When bismuth niobate (Cmc2$_1$) is calculated with HSE06, of the electrons alone, at long wavelengths, the refractive index anisotropy (Δn) is 0.116 and the refractive index (RI) is 2.306.

We ran DD-r2SCANH on lithium aluminum disulfide (Pna2$_1$) and found that its energy by which the lowest direct gap exceeds the band gap with the DD-r2SCANH functional is 0.12 eV.